{"formula": "NaZnP", "sg": "P4/nmm", "case": "interstitial P", "xc": "r2SCAN with HSE06 band edges", "PL FWHM (300 K, hole capture, initial charge 0) [eV]": 0.44}
{"formula": "P63/mmc SrIn2P2(0001) on P-3m1 Ge2Sb2Te5(0001)", "xc": "r2SCAN+rVV10 with HSE06 band edges", "valence band offset of the film with respect to the substrate [eV]": 0.00, "conduction band offset of the film with respect to the substrate [eV]": 0.67}
{"formula": "AgF4Li", "sg": "C2/c", "xc": "HSE06", "computed lowest direct bandgap [eV]": 3.52}
{"formula": "chalcopyrite BeGeP2", "xc": "r2SCAN", "in-plane (ab) electron effective mass [mₑ]": 0.34, "conduction-band effective mass along c [mₑ]": 0.65}